Simulation summary

Within PBE+D3, orthorhombic O₃SnSr (Pnma) is found to have a volume of the conventional unit cell of 276.7 Å³ and a number of formula units Z of 4. CaMgSbCl (R-3m) was studied in HSE06+D3, where its cell volume (hexagonal axes) equals 644.6 Å³, its number of formula units Z equals 6 and its volume per atom equals 26.86 Å³. Li₈O₁₆Se₃W (P2) was studied in PBEsol, where its volume of the conventional unit cell equals 280.9 Å³, its number of formula units Z equals 1 and its volume per atom equals 10.03 Å³. Within PET-OMat-S (machine-learned potential), NaCrS2 (P-3m1) is found to have a volume of the conventional unit cell of 72.98 Å³, a number of atoms in the cell of 4 and a volume per atom of 18.25 Å³. Within r2SCAN+SOC, RbBa2AgBr6 (R3) is found to have a cell volume V (hexagonal axes, 30 atoms) of 1197 Å³ and a volume per atom of 39.90 Å³. Within MACE-MPA-0 (machine-learned potential), Zn6Te5O (P31m) is found to have a volume of the conventional unit cell of 308.0 Å³, a number of atoms in the cell of 12 and a volume per atom of 25.67 Å³. CN₅Ti₆ (P3̄m1) was studied in PET-OMat-S (machine-learned potential), where its volume of the conventional unit cell (12 atoms) equals 116.6 Å³. In₂S₄Sn (P3m1) was studied in r²SCAN, where its unit cell volume equals 360.2 Å³ and its number of formula units Z equals 2.